Simulation summary

| Compound | Space group | Functional | Result | measured |
|---|---|---|---|---|
| hexagonal Bi$_2$CoHf$_6$ | #189 | r²SCAN | shear modulus 66.4 GPa; Young's modulus 169 GPa; Poisson ratio 0.27; density 13.5 g/cm³; hydrostatic bulk modulus 121 GPa; universal anisotropy index 0.20 | - |
| Ba3Mo2O7 | I4/mmm | r²SCAN+U | shear modulus 66 GPa; Young's modulus 169 GPa | - |
| orthorhombic Pd$_3$Ni$_3$Mn$_2$ | #47 | r²SCAN | shear modulus 77.8 GPa; Young's modulus 203 GPa; Poisson ratio 0.30; density 9.58 g/cm³; hydrostatic bulk modulus 171 GPa; universal anisotropy index 1.0 | - |
| orthorhombic In$_4$BaO$_7$ | #63 | r²SCAN | shear modulus 59 GPa; Young's modulus 153 GPa | - |
| terlinguaite (Hg$_2$OCl) | - | r²SCAN | shear modulus 18.3 GPa; Young's modulus 49.3 GPa; Poisson ratio 0.35; density 9.05 g/cm³; hydrostatic bulk modulus 53.9 GPa; universal anisotropy index 0.86 | density = 9.31 g/cm³ (terlinguaite, X-ray) |
| SnGeSiO6 | P312 | r²SCAN | shear modulus 144 GPa; Young's modulus 362 GPa; Poisson ratio 0.26; density 6.06 g/cm³; hydrostatic bulk modulus 245 GPa; universal anisotropy index 0.15 | - |
| monoclinic Sn$_2$Ni$_2$TiZr | #6 | r²SCAN | shear modulus 77.6 GPa; Young's modulus 195 GPa; Poisson ratio 0.26; density 7.54 g/cm³; hydrostatic bulk modulus 134 GPa; universal anisotropy index 0.04 | - |
| tetragonal Pt$_{12}$PdV$_3$ | #123 | r²SCAN | shear modulus 100 GPa; Young's modulus 265 GPa; Poisson ratio 0.32; density 18.2 g/cm³; hydrostatic bulk modulus 250 GPa; universal anisotropy index 0.26 | - |